Calculated properties

Mo2GaN in Cmcm, (010) surface / r²SCAN / surface energy: 1.12 J/m²
Ti2MoAl(110) in P4/mmm, slab thickness = 9.1 Å / HSE (remark: doubtful: it includes the strain energy of another functional's geometry) / surface energy: 2.36 J/m²
InAlBSb3(010) in Imm2, slab thickness = 8.3 Å / PET-MAD-S 1.6 (machine-learned potential) / surface energy: 0.55 J/m²
Sc3SiN2(10-10) in P63/mmc / r2SCAN+rVV10 / surface energy: 1.61 J/m²
Ruddlesden–Popper BaLa2In2O7(101), top layer LaO2, then InO / r²SCAN / surface energy: 1.66 J/m²
VIrBe4 in P63mc, (0001) surface / r²SCAN / surface energy: 2.62 J/m²
Pt2Cu(100) in Cmcm, slab thickness = 3.8 Å / r2SCAN+SOC (remark: doubtful: it includes the strain energy of another functional's geometry) / surface energy: 1.98 J/m²
Ni2In2O7(110) in Fd-3m, treated as non-magnetic / r2SCAN+U (remark: may be polar) / surface energy: 1.76 J/m²